First-principles data

r2SCAN run on Ca3Rh2In2 in Pbcm finished: energy above the convex hull = 0.0 meV per atom, cohesive energy of the solid = 3.71 eV/atom, density of states at the Fermi energy = 0.52 per eV per atom, bare Sommerfeld coefficient = 8.61 mJ/(mol K²), theoretical density = 5.39 g/cm3
r2SCAN run on Sc3P2Te in P6_3/mmc finished: energy above the convex hull = 0.0 meV per atom, cohesive energy of the solid = 5.18 eV/atom, density of states at the Fermi energy = 0.27 per eV per atom, bare Sommerfeld coefficient = 3.84 mJ/(mol K²), theoretical density = 4.33 g/cm3, E_form (SOC) = -1.654 eV/atom
r2SCAN+rVV10 run on SrEu2AsCl3 in P4/mmm finished: energy above the convex hull = 49 meV per atom, cohesive energy of the solid = 4.30 eV/atom, density of states at the Fermi energy = 0.04 per eV per atom, bare Sommerfeld coefficient = 0.77 mJ/(mol K²), theoretical density = 4.48 g/cm3
r2SCAN run on WRh5Zn4 in P4/mmm finished: energy above the convex hull = 59 meV per atom, cohesive energy of the solid = 4.49 eV/atom, density of states at the Fermi energy = 0.52 per eV per atom, bare Sommerfeld coefficient = 12.3 mJ/(mol K²), theoretical density = 11.77 g/cm3, E_form (SOC) = -0.379 eV/atom